{"formula": "TiCo4Al3", "sg": "I4/mmm", "xc": "LDA", "total magnetic moment [μB per formula unit]": 0.00}
{"formula": "Ba2CoZnSe6", "sg": "Fm-3m", "xc": "PBEsol", "remark": "another spin order may be lower", "total magnetic moment [μB per formula unit]": 1.48}
{"formula": "HP-Bi2O3", "xc": "HSE06", "total spin moment [μB per formula unit]": 0.00}
{"formula": "Mn3FeNi12", "sg": "P4/mmm", "xc": "LDA", "magnetic moment [μB/formula unit]": 16.64}
{"formula": "Fe5Co3Pt2", "sg": "P4/mmm", "xc": "r2SCAN", "remark": "another spin order may be lower", "net magnetic moment [μB per formula unit]": 21.73}
{"formula": "Sr16V12O39", "sg": "P1", "xc": "r2SCAN+U", "net magnetic moment [μB per formula unit]": 2.00}
{"formula": "Au2SnSb", "sg": "P4/mmm", "xc": "r2SCAN", "magnetic moment [μB/formula unit]": 0.00}
{"formula": "FrCsTe", "sg": "Pnma", "xc": "r2SCAN+rVV10", "magnetic moment [μB per formula unit]": 0.00}